DFT results

Within PBEsol+DMFT, TiCuAl2 (P4/mmm) is found to have a linear specific heat coefficient γ of 4.772 mJ/(mol K²).

Within PBEsol, hcp Ag (P63/mmc) is found to have a frequency of the lowest Γ-point optical mode (negative values denote imaginary frequencies) of 72.94 cm⁻¹, an orientation-averaged linear thermal expansion coefficient α_L(300 K) of 17.10 10⁻⁶/K, an in-plane (⊥ c) coefficient of linear thermal expansion at room temperature of 17.74 10⁻⁶/K, a linear expansion coefficient α_∥c at room temperature of 15.84 10⁻⁶/K, a mode-averaged Grüneisen parameter at room temperature of 2.468 and a molar heat capacity at constant pressure and 300 K of 25.39 J/(mol K). As measured, Ag (Fm-3m) has a linear thermal expansion coefficient of 19 10⁻⁶/K (at STP), a linear thermal expansion coefficient of 19 10⁻⁶/K (298 K) and a Grüneisen parameter of 2.4 (300 K, nominal value). As measured, Ag (fcc, Fm-3m) has a heat capacity of 25.35 J/(mol K) (298 K).

the barium strontium germanide Ba2SrGe2 (P4/mbm) was studied in r2SCAN, where its E_hull equals 85 meV per atom, its cohesive energy per atom equals 3.33 eV/atom, its DOS at E_F equals 0.95 per eV per atom, its Sommerfeld parameter γ from the bare DOS at E_F equals 11.15 mJ/(mol K²) and its mass density equals 4.73 g/cm³.

marcasite-type RuN2 was studied in PBEsol+DMFT, where its linear specific heat coefficient γ equals 3.921 mJ/(mol K²).

Within r2SCAN, FeRu (P4/mmm) is found to have an E_hull of 48 meV per atom, a cohesive energy per atom of 5.43 eV/atom, a DOS at E_F of 0.72 per eV per atom, a Sommerfeld parameter γ from the bare DOS at E_F of 3.38 mJ/(mol K²) and a mass density of 9.99 g/cm³.

Nb2SnC MAX phase (P63/mmc) was studied in r²SCAN with the coupling to phonons, where its Sommerfeld constant γ from r2SCAN equals 5.51 mJ/(mol K²). As measured, it has a Sommerfeld coefficient of 3.148 mJ/(mol K²) (MAX phase, low-temperature heat capacity).

Within PBEsol+DMFT, the Rh-Cu-Al compound Rh2CuAl9 (P-3m1) is found to have a linear specific heat coefficient γ of 15.55 mJ/(mol K²).

the calcium iridium silicide CaIr5Si3 (P63/m) was studied in PET-MAD, harmonic, at constant volume, on a structure that the potential relaxed and DFT didn't, where its lattice specific heat C_v at 298 K (harmonic phonons, ML potential) equals 203.4 J/(mol K).

Within r2SCAN, Ba3Si6O9N4 (P3) is found to have a phonon entropy at 50 K of 33 J/(mol K), a phonon entropy at 100 K of 106 J/(mol K), a phonon entropy at 200 K of 251 J/(mol K), a phonon entropy at 298 K of 376 J/(mol K), a phonon entropy at 600 K of 671 J/(mol K) and a phonon entropy at 1000 K of 926 J/(mol K).

Within PBEsol+DMFT, the Mo-Al compound MoAl (P4/mmm) is found to have a linear specific heat coefficient γ of 3.596 mJ/(mol K²).

Within r²SCAN+rVV10, the francium rhenium chloride FrReCl6 (C2/c) is found to have an E_hull of 0.0 meV per atom, a DOS at E_F of 0.43 per eV per atom, a Sommerfeld parameter γ from the bare DOS at E_F of 8.16 mJ/(mol K²), a mass density of 4.62 g/cm³ and an energy of formation including the spin-orbit interaction of -1.299 eV/atom.

the Ba-Ce-Th-Bi compound Ba3Ce2ThBi6 (C2/m) was studied in r²SCAN+rVV10, where its E_hull equals 58 meV per atom, its cohesive energy per atom equals 4.12 eV/atom, its DOS at E_F equals 0.29 per eV per atom, its Sommerfeld parameter γ from the bare DOS at E_F equals 8.3 mJ/(mol K²), its mass density equals 7.73 g/cm³ and its energy of formation including the spin-orbit interaction equals -1.064 eV/atom.